Computed values

| crystal | space group | theory | result |
|---|---|---|---|
| SnGa2Ir | Cmcm | r²SCAN | energy above the convex hull 115 meV atom⁻¹; crystal binding energy relative to isolated atoms 4.28 eV/atom; electronic density of states at the Fermi level N(E_F) 0.29 per eV per atom; Sommerfeld constant without mass enhancement 2.68 mJ/(mol K²); ρ 10.55 g/cm3; DFT+SOC formation energy -0.248 eV/atom |
| Rb6OTe2 | P-3m1 | r2SCAN+rVV10 | Cv (T = 50 K) 144.0 J/(mol K); Cv (T = 100 K) 190.8 J/(mol K); Cv (T = 200 K) 214.2 J/(mol K); Cv (T = 298 K) 219.6 J/(mol K); Cv (T = 600 K) 223.2 J/(mol K); Cv (T = 1000 K) 224.1 J/(mol K) |